| compound | symmetry | functional | remark | result |
|---|---|---|---|---|
| Al3TiMo6N12 | P312 | DFT-r2SCAN | - | net magnetic moment 0.00 μB/formula unit |
| CaCuSiH | P-6m2 | DFT-r2SCAN | - | magnetic moment 0.00 μB/formula unit |
| NiRuAl2 | Fm-3m | DFT-r2SCAN | - | magnetic moment 0.00 μB/formula unit |
| Zr6Au3C4 | R-3m | DFT-PBEsol | - | magnetic moment 0.00 μB per formula unit |
| Ac3BiTe6 | R-3c | r2SCAN+rVV10 | - | magnetic moment 0.00 μB per formula unit |
| BaCu3Ga5 | P21/c | DFT-r2SCAN | - | net magnetic moment 0.00 μB per formula unit |
| TiAgZn | P63/mmc | DFT-r2SCAN | - | total spin moment 0.00 μB per formula unit |
| Na2CaLaV4O10F2 | Pm, no. 6 | DFT-r2SCAN | - | net moment m per formula unit 0.00 μB |
| MgGaF5 | C2/c, no. 15 | DFT-r2SCAN | - | net magnetic moment 0.00 μB per formula unit |
| Cu2NiInS4 | I-42m, no. 121 | DFT-r2SCAN | - | magnetic moment 0.00 μB/formula unit |
| Li2FeInO4 | I-4m2, no. 119 | r2SCAN+U | - | total moment μ_tot 0.00 μB per formula unit |
| RhCo3 | Pm-3m | DFT-r2SCAN | - | net moment m per formula unit 6.90 μB |
| K2AgMnF6 | Fm-3m | PBE+U | another spin order may be lower | net moment per formula unit 4.0 μB |
| La2MgSb4 | P-4m2, no. 115 | DFT-r2SCAN | - | magnetic moment 0.00 μB per formula unit |
| ScHf2NbMo2C6 | R-3m, no. 166 | DFT-r2SCAN | - | total magnetic moment 0.00 μB per formula unit |
| NiRhGa | P-3m1, no. 164 | DFT-r2SCAN | - | net moment 0.00 μB/formula unit |
| Ac2MnInO6 | C2/m, no. 12 | r2SCAN+U | - | magnetic moment per formula unit 4.0 μB |
| Na2Mn2USe6 | C2/m, no. 12 | r2SCAN+rVV10 | - | total spin moment per formula unit 10.00 μB |
| NiAs-type CrTe | - | DFT-HSE06 | - | magnetic moment 4.0 μB per formula unit |
| YTa2B6 | P6/mmm, no. 191 | DFT-PBE | - | magnetic moment 0.00 μB per formula unit |
| Co(NO3)2·2H2O | P21/c | r2SCAN+U+rVV10 | - | net moment per formula unit 0.00 μB |
| Mn2SiGe | P21, no. 4 | DFT-r2SCAN | - | net magnetic moment 4.13 μB/formula unit |
| L12 Ni3Fe | - | AM05 | - | magnetic moment 4.64 μB per formula unit |
| BaTiS3 | Cm | DFT-r2SCAN | - | net magnetic moment 0.00 μB per formula unit |